Computed values

MnIr4CuCd2 (P4/mmm) / r²SCAN / unit cell volume: 121.3 Å³ / number of atoms in the cell: 8 / volume per atom: 15.17 Å³
ordered Na0.5K0.5H (P4/mmm) / GGA-PBE / conventional cell volume (4 atoms): 76.48 Å³ / volume per atom: 19.12 Å³
ZnBeWMoN4 (P3m1) / r²SCAN / unit cell volume (Z = 1): 77.20 Å³
Cs2KRbAu2P2 (Pm) / r²SCAN / cell volume: 262.4 Å³ / number of atoms in the cell: 8
Ta2CoB2 (Immm) / r²SCAN / conventional cell volume (10 atoms): 109.4 Å³
NiAs-type vanadium monophosphide (P63/mmc) / r²SCAN / conventional cell volume: 55.96 Å³ / number of atoms in the cell: 4
CoMnS2 (I-42d) / r2SCAN+rVV10 / unit cell volume (16 atoms): 306.4 Å³
BaCaCd2O4 (P4/mmm) / GGA-PBEsol / conventional cell volume: 127.1 Å³ / number of atoms in the cell: 8 / volume per atom: 15.89 Å³
Ag4CuAl5 (P-6m2) / GGA-PBEsol / unit cell volume: 156.4 Å³ / number of atoms in the cell: 10
RbLaCu2Sb2 (P-3m1) / r²SCAN / unit cell volume: 169.9 Å³ / number of atoms in the cell: 6 / volume per atom: 28.32 Å³
VPd2 (Immm) / r²SCAN / unit-cell volume: 86.52 Å³ / number of formula units Z: 2
Ti6Rh4Au3 (I4/mmm) / r²SCAN / unit cell volume: 407.9 Å³ / number of atoms in the cell: 26
HI3 (P21/m) / rev-vdW-DF2 / cell volume: 296.7 Å³ / number of atoms in the cell: 8 / volume per atom: 37.09 Å³
Ru7Ir (P-6m2) / r²SCAN / conventional cell volume (Z = 1): 108.6 Å³
NbFe4Ru (F-43m) / r²SCAN / cell volume: 316.1 Å³ / number of atoms in the cell: 24
NdTiNbO6 (Pna21) / r²SCAN / unit cell volume (Z = 4): 442.1 Å³